DFT results

compound	symmetry	case	theory	remark	result	expt.
magnesium cadmium tin arsenide MgCdSn2As4	I-4, #82	(001) facet	r2SCAN+rVV10	-	surface energy σ 0.82 J/m²	-
A15 Nb3In	-	-0.5% (110) biaxial strain	r2SCAN+SOC	-	theoretical energy band gap 0.00 eV	unstrained Nb3In (Pm-3n): band gap = 0 eV (a metal, no gap)
GaSbS3	Pnma	electrons	r2SCAN with spin–orbit coupling	-	900 K Seebeck coefficient when doped to 1e+18 carriers per cubic centimeter -609 uV/K; 900 K Seebeck coefficient when doped to 1e+19 carriers per cubic centimeter -412 uV/K; 900 K Seebeck coefficient when doped to 1e+20 carriers per cubic centimeter -223 uV/K; 900 K Seebeck coefficient when doped to 1e+21 carriers per cubic centimeter -79 uV/K	-
Y3ScZn2 intermetallic	Pmc21, #26	-	r2SCAN meta-GGA	-	nearest-neighbour Y–Zn distance 2.84 Å; nearest-neighbour Sc–Zn distance 2.89 Å	-
Ac2O2(CN2)	P-3m1, #164	-	r2SCAN meta-GGA	-	theoretical energy band gap 3.72 eV	-
Ga2TeSe4	I4/m, #87	-	r2SCAN and r2SCAN+rVV10	-	ωLO,max 269 1/cm	-
Ti(0001) on MgO(110) (rock salt structure)	-	-	r2SCAN+rVV10	this method failed a lab check: a work of adhesion's change between two substrates	ideal work of separation (W_sep) 2.89 J/m²; effective work of adhesion min(W_sep, 2γ_metal) 2.89 J/m²; equilibrium wetting angle θeq 78 degrees	-
technetium hydride Tc2H	P-3m1, #164	-	r2SCAN meta-GGA	-	ε1 at 633 nm 21; imaginary relative permittivity (2nk) at 633 nm 30	-
strontium calcium copper oxide Sr3CaCu2O6	Cm, #8	-	r2SCAN meta-GGA	-	distance to the convex hull 11 meV atom⁻¹; cohesion energy 5.02 eV atom⁻¹; D_calc 5.21 g cm⁻³	-
Pd2Ag4Au5 intermetallic	C2/m, #12	-	r2SCAN meta-GGA	-	colour parameter L* 82; a* coordinate in CIELAB color space 2; CIE 1976 b* coordinate 7; CIELAB chroma C* 7	-
Na2LuMoO4(PO4)	Ibca, #73	Zr substitutional on Lu (Zr_Lu)	r2SCAN with HSE06 band edges	further charges may be stable	number of singly occupied orbitals in the +1 charge state 0.00; number of singly occupied orbitals in the 0 charge state 1	-
palladium gallium arsenide Pd7GaAs2	I4/mmm, #139	-	r2SCAN meta-GGA	-	Pd-4d N(EF) per eV per Pd atom 0.21; Ga-4s N(EF) per eV per Ga atom 0.093; Ga-4p N(EF) per eV per Ga atom 0.17; As-4s N(EF) per eV per As atom 0.044; As-4p N(EF) per eV per As atom 0.40	-